DFT results

r²SCAN gives trigonal F6PtZn (#163) (at 300 K) a cubic forces at classical thermal displacements percent of harmonic of 17, a four phonon percent of heat carrying phonons scattering of 8 and a tunnelling percent of conductivity of 8. r2SCAN with HSE06 band edges predicts that Ag vacancy in Sr2YAg5S6 (C2/m) (site 4i at 0.35 0 0.04, in the growth that favours it most) has a formation energy with Fermi level in mid gap of 0.03 eV.